DFT results

alpha-quartz silicon(IV) oxide, nearest-neighbor Zr_Si–Li_i pair; HSE06; binding energy (Zr_Si (q = 0) + Li_i (q = +1) ⇌ (Zr_Si-Li_i) (q = +1), isolated defects minus complex) 0.13 eV; binding energy (Zr_Si (q = 0) + Li_i (q = 0) ⇌ (Zr_Si-Li_i) (q = 0), isolated defects minus complex) 1.41 eV
InGaZnO4 in P2/m, Li on Zn's site next to Sn on In's site, an ordered alloy; HSE06; binding energy (Fermi energy at the valence band edge, isolated defects minus complex) -0.14 eV; binding energy (Fermi energy at mid-gap, isolated defects minus complex) 0.35 eV; binding energy (Fermi energy at the conduction band edge, isolated defects minus complex) 0.35 eV; binding energy (neutral pair from neutral constituents, isolated defects minus complex) 2.74 eV